Computed values

Ca gate electrode on a-Al2O3; r2SCAN with HSE06 band edges (remark: a learned potential made the glass; doubtful); hole barrier 5.105 eV
orthorhombic Sr2HfS4 in #55; HSE; bulk modulus in HSE06 56 GPa; shear modulus in HSE06 30 GPa; Young's modulus in HSE06 77 GPa
Nb4AlC3(0001) (P6_3/mmc) deposited on BaH2(100) (Pnma); r2SCAN+rVV10; shortest distance across 1.91 Å; interface dipole 2.09 eV
tetragonal TiV2Mo in #123; r²SCAN; permittivity at 633 nm (ε1) -0.74; permittivity at 633 nm (ε2) 26
tetragonal Ba2Pd4InBi3 in #115; r2SCAN+rVV10; states at Fermi level with spin-orbit coupling 0.58 per eV per atom
Cs3Sn4Cl12 in Im-3m; r2SCAN+rVV10; colour CIELAB (L*) 43; colour CIELAB (a*) -1; colour CIELAB (b*) -16; colour CIELAB (C*) 16
hexagonal ScFe3Si2 in #191; r²SCAN; field gradient Vzz (Si) -5.31 ×10²¹ V/m²; field gradient's asymmetry (Si) 0.00
tetragonal Mg3PN in #127; r²SCAN; mean Bader basin volume (Mg) 5.5 Å³; mean Bader basin volume (P) 35.9 Å³; mean Bader basin volume (N) 19.4 Å³
Y3Sc2Sb3 in P63/mcm; r2SCAN+rVV10; states at Fermi level with spin-orbit coupling 0.59 per eV per atom
Ca3Ag2Zn2P4 in P-3m1; r²SCAN; nearest neighbours (Ag–P) 2.43 Å; nearest neighbours (Zn–P) 2.47 Å; nearest neighbours (Ca–P) 2.99 Å
layered perovskite Sr2RuO4 in I4/mmm; r²SCAN; interband ε2 (0.5 eV) 0.63; interband ε2 (0.75 eV) 0.14; interband ε2 (1 eV) 0.07; interband ε2 (1.25 eV) 0.02; interband ε2 (1.5 eV) 0.01; interband ε2 (2 eV) 0.09
B4 magnesium selenide, at 300 kelvin; r2SCAN+rVV10; cubic forces at classical thermal displacements percent of harmonic 21; four phonon percent of heat carrying phonons scattering 19; tunnelling percent of conductivity 0.00
trigonal Fe2Co3Ge in #164; WC; magnetic moment 1.7 μB/atom
monoclinic Mg2N2S in #12; r²SCAN; density 2.692 g/cm³; mean distance to the nearest neighbour 1.893 Å; lattice constant a 6.809 Å; lattice constant b 3.453 Å; lattice constant c 5.956 Å; β of the conventional cell 106.8 °
hexagonal ThIr3B2 in #191; r²SCAN; mean Bader charge (Th) 1.87 e; mean Bader charge (Ir) -0.62 e; mean Bader charge (B) -0.01 e
tetragonal V3S2 in #139; r2SCAN+rVV10; states at the Fermi level 0.61 per eV per atom
trigonal Al5InN2As4 in #156; GGA-PBEsol; formation energy -0.3 eV/atom
tetragonal Hf2Ga in #139; r²SCAN; formation energy -0.4 eV/atom
monoclinic Y3Rh4In7 in #12; r²SCAN; colour CIELAB (L*) 81; colour CIELAB (a*) -2; colour CIELAB (b*) 8; colour CIELAB (C*) 8
CsAuCl4 in C2/c; r2SCAN+rVV10; mean on site force constant (Cs) 27 N/m; mean on site force constant (Au) 309 N/m; mean on site force constant (Cl) 91 N/m
tetragonal Cs5Se2I in #140; r2SCAN+rVV10; electrons per atom (filled shells, Cs 5p) 6.0; band centre from the valence band top (filled shells, Cs 5p) -8.71 eV; electrons per atom (filled shells, Se 4p) 5.4; band centre from the valence band top (filled shells, Se 4p) -0.38 eV; electrons per atom (filled shells, I 5p) 5.7; band centre from the valence band top (filled shells, I 5p) -2.67 eV
monoclinic rhodium diarsenide in #14, V_{As} defect, 4e site (0.34, 0.63, 0.13); r2SCAN with HSE06 band edges; transition level above valence band (0/-1) 0.44 eV; transition level below conduction band (0/-1) 0.28 eV
tetragonal germanium disulfide in #137, Sb_{Ge} defect, in the growth limit that most favours this defect; r2SCAN+rVV10 with HSE06 band edges; formation energy with Fermi level in mid gap 1.36 eV
Cu2ZrF8 in I222; r2SCAN and HSE06; elastic constant (C44) 39.5 GPa; elastic constant (C55) 37.1 GPa; elastic constant (C66) 26.7 GPa